Simulation summary

- orthorhombic Na2DyMoO8P in Ibca, No. 73: r2SCAN Mo quadrupolar coupling constant C_Q (absolute value) 2.64 MHz, Mo NQR frequency ν_NQR (highest line) 0.739 MHz, P-site V_zz 1.40 ×10²¹ V/m², EFG asymmetry parameter η at the P site 0.14
- rhombohedral ZnRh2Ba in R3m, No. 160: r2SCAN Zn quadrupolar coupling constant C_Q (absolute value) 32.4 MHz, Zn NQR frequency ν_NQR (highest line) 9.72 MHz
- tetragonal Ta2Cs3OCl10 in I4/mmm, No. 139: r2SCAN+rVV10 O quadrupolar coupling constant C_Q (absolute value) 0.182 MHz, O NQR frequency ν_NQR (highest line) 0.049 MHz
- tetragonal Zn4CuSr2Ge3 in P-4m2, No. 115: r2SCAN Cu quadrupolar coupling constant C_Q (absolute value) 6.06 MHz, Cu NQR frequency ν_NQR (highest line) 3.03 MHz
- Tl2AgAsCl6 in I4/m: r2SCAN+rVV10 As quadrupolar coupling constant C_Q (absolute value) 1.91 MHz, As NQR frequency ν_NQR (highest line) 0.953 MHz
- monoclinic NH4BAsO4F in Cc, No. 9: r2SCAN+rVV10 B quadrupolar coupling constant C_Q (absolute value) 0.075 MHz, B NQR frequency ν_NQR (highest line) 0.043 MHz, As-site V_zz -9.12 ×10²¹ V/m², EFG asymmetry parameter η at the As site 0.19, As quadrupolar coupling constant C_Q (absolute value) 68.6 MHz, As NQR frequency ν_NQR (highest line) 34.5 MHz
- tetragonal GaPd2Ca5 in I4/mcm, No. 140: r2SCAN Ga quadrupolar coupling constant C_Q (absolute value) 2.83 MHz, Ga NQR frequency ν_NQR (highest line) 1.41 MHz
- orthorhombic RuK2ONBr5 in Pnma, No. 62: r2SCAN+rVV10 Ru quadrupolar coupling constant C_Q (absolute value) 39.5 MHz, Ru NQR frequency ν_NQR (highest line) 11.8 MHz, O-site V_zz 8.03 ×10²¹ V/m², EFG asymmetry parameter η at the O site 0.07, O quadrupolar coupling constant C_Q (absolute value) 4.97 MHz, O NQR frequency ν_NQR (highest line) 1.49 MHz
- rhombohedral InCu2PdSc4 in R-3m, No. 166: r2SCAN Cu quadrupolar coupling constant C_Q (absolute value) 0.355 MHz, Cu NQR frequency ν_NQR (highest line) 0.177 MHz, In-site V_zz -3.15 ×10²¹ V/m², EFG asymmetry parameter η at the In site 0.00, In quadrupolar coupling constant C_Q (absolute value) 58.8 MHz, In NQR frequency ν_NQR (highest line) 9.79 MHz
- orthorhombic MoNbTa in Fmm2, No. 42: r2SCAN Nb quadrupolar coupling constant C_Q (absolute value) 10.6 MHz, Nb NQR frequency ν_NQR (highest line) 1.70 MHz, Mo-site V_zz -3.41 ×10²¹ V/m², EFG asymmetry parameter η at the Mo site 0.31, Mo quadrupolar coupling constant C_Q (absolute value) 1.81 MHz, Mo NQR frequency ν_NQR (highest line) 0.534 MHz
- orthorhombic PdCa4Sr in Immm, No. 71: r2SCAN Pd quadrupolar coupling constant C_Q (absolute value) 128 MHz, Pd NQR frequency ν_NQR (highest line) 36.6 MHz
- tetragonal HfBiBa2O6 in I4/m, No. 87: r2SCAN Bi quadrupolar coupling constant C_Q (absolute value) 9.92 MHz, Bi NQR frequency ν_NQR (highest line) 1.65 MHz, Hf-site V_zz 1.15 ×10²¹ V/m², EFG asymmetry parameter η at the Hf site 0.00, Hf quadrupolar coupling constant C_Q (absolute value) 94.0 MHz, Hf NQR frequency ν_NQR (highest line) 20.1 MHz
- Cs3Ce3MnS8 in R-3m: r2SCAN+rVV10 Mn quadrupolar coupling constant C_Q (absolute value) 10.8 MHz, Mn NQR frequency ν_NQR (highest line) 3.23 MHz
- hexagonal TlLiIBr in P63mc, No. 186: r2SCAN+rVV10 Br quadrupolar coupling constant C_Q (absolute value) 32.4 MHz, Br NQR frequency ν_NQR (highest line) 16.2 MHz
- monoclinic CdRuLi2H6 in Cm, No. 8: r2SCAN Ru quadrupolar coupling constant C_Q (absolute value) 89.3 MHz, Ru NQR frequency ν_NQR (highest line) 23.8 MHz, Cd-site V_zz -29.6 ×10²¹ V/m², EFG asymmetry parameter η at the Cd site 0.26
- orthorhombic NiCoP2 in Pmc21, No. 26: r2SCAN Ni quadrupolar coupling constant C_Q (absolute value) 6.93 MHz, Ni NQR frequency ν_NQR (highest line) 3.70 MHz
- Co3GaGe2 in P6/mmm: r2SCAN Ga quadrupolar coupling constant C_Q (absolute value) 95.5 MHz, Ga NQR frequency ν_NQR (highest line) 47.7 MHz, Ge-site V_zz -15.5 ×10²¹ V/m², EFG asymmetry parameter η at the Ge site 0.02, Ge quadrupolar coupling constant C_Q (absolute value) 73.3 MHz, Ge NQR frequency ν_NQR (highest line) 12.2 MHz
- orthorhombic Al2BaTe4 in Cccm, No. 66: r2SCAN+rVV10 Al quadrupolar coupling constant C_Q (absolute value) 1.12 MHz, Al NQR frequency ν_NQR (highest line) 0.330 MHz
- tetragonal InMnMgO4 in P4122, No. 91: r2SCAN+U Mn quadrupolar coupling constant C_Q (absolute value) 36.1 MHz, Mn NQR frequency ν_NQR (highest line) 10.8 MHz, In-site V_zz 8.90 ×10²¹ V/m², EFG asymmetry parameter η at the In site 0.94, In quadrupolar coupling constant C_Q (absolute value) 166 MHz, In NQR frequency ν_NQR (highest line) 25.6 MHz
- triclinic C20H32Cl2MnN4O12 in P-1, No. 2: r2SCAN+rVV10 Cl quadrupolar coupling constant C_Q (absolute value) 3.68 MHz, Cl NQR frequency ν_NQR (highest line) 1.93 MHz
- monoclinic Ti2NaCs3Cl9 in C2/m, No. 12: r2SCAN+U+rVV10 Ti quadrupolar coupling constant C_Q (absolute value) 30.1 MHz, Ti NQR frequency ν_NQR (highest line) 5.88 MHz
- Sr2Ir3CuGa4 in P-4m2: r2SCAN Cu quadrupolar coupling constant C_Q (absolute value) 29.7 MHz, Cu NQR frequency ν_NQR (highest line) 14.9 MHz
- monoclinic NaGeWO5 in C2/c, No. 15: r2SCAN+U Ge quadrupolar coupling constant C_Q (absolute value) 10.2 MHz, Ge NQR frequency ν_NQR (highest line) 1.69 MHz, W-site V_zz -27.3 ×10²¹ V/m², EFG asymmetry parameter η at the W site 0.63
- rhombohedral Co9NbTa2 in R-3m, No. 166: r2SCAN Nb quadrupolar coupling constant C_Q (absolute value) 14.0 MHz, Nb NQR frequency ν_NQR (highest line) 2.34 MHz
- hexagonal CuRb5As2 in P63/mmc, No. 194: r2SCAN+rVV10 As quadrupolar coupling constant C_Q (absolute value) 3.12 MHz, As NQR frequency ν_NQR (highest line) 1.56 MHz
- BiIn2WO8 in Cmmm: r2SCAN In quadrupolar coupling constant C_Q (absolute value) 135 MHz, In NQR frequency ν_NQR (highest line) 22.4 MHz, W-site V_zz 8.04 ×10²¹ V/m², EFG asymmetry parameter η at the W site 0.99
- orthorhombic Rh3Ru2FeSc2B2 in Pbam, No. 55: r2SCAN B quadrupolar coupling constant C_Q (absolute value) 0.371 MHz, B NQR frequency ν_NQR (highest line) 0.186 MHz
- triclinic C13H10CrO5S in P-1, No. 2: r2SCAN+rVV10 S quadrupolar coupling constant C_Q (absolute value) 34.7 MHz, S NQR frequency ν_NQR (highest line) 18.6 MHz
- monoclinic SrBaSiSe4 in P21/m, No. 11: r2SCAN+rVV10 Sr quadrupolar coupling constant C_Q (absolute value) 25.0 MHz, Sr NQR frequency ν_NQR (highest line) 3.92 MHz, Si-site V_zz 0.55 ×10²¹ V/m², EFG asymmetry parameter η at the Si site 0.25
- tetragonal Au6BaGe2 in P4/mmm, No. 123: r2SCAN Ge quadrupolar coupling constant C_Q (absolute value) 34.7 MHz, Ge NQR frequency ν_NQR (highest line) 5.79 MHz
- CaRu2Ga2C in P4/mmm: r2SCAN Ru quadrupolar coupling constant C_Q (absolute value) 63.7 MHz, Ru NQR frequency ν_NQR (highest line) 18.9 MHz, Ga-site V_zz -4.00 ×10²¹ V/m², EFG asymmetry parameter η at the Ga site 0.00, Ga quadrupolar coupling constant C_Q (absolute value) 16.5 MHz, Ga NQR frequency ν_NQR (highest line) 8.27 MHz
- HfMn3B2 in P6/mmm: r2SCAN Mn quadrupolar coupling constant C_Q (absolute value) 61.3 MHz, Mn NQR frequency ν_NQR (highest line) 17.7 MHz, B-site V_zz -0.80 ×10²¹ V/m², EFG asymmetry parameter η at the B site 0.00, B quadrupolar coupling constant C_Q (absolute value) 0.783 MHz, B NQR frequency ν_NQR (highest line) 0.392 MHz